| formula | space group | system | functional | remark | result |
|---|---|---|---|---|---|
| strontium platinum germanide (SrPtGe) | P2$_1$3, cubic | dilute $\mathrm{B_{Ge}}$ | DFT (r2SCAN) | with a chemical potential of -1.19 eV for the replaced atom | solution energy referenced to the solute's elemental chemical potential -0.24 eV |
| Bi-I | - | isolated Sn impurity | r²SCAN+rVV10 | it replaces Bi | solution energy referenced to the solute's elemental chemical potential 0.21 eV; solution energy at the solubility limit 0.21 eV; solute-induced volume change -8.1 Å³ per solute atom |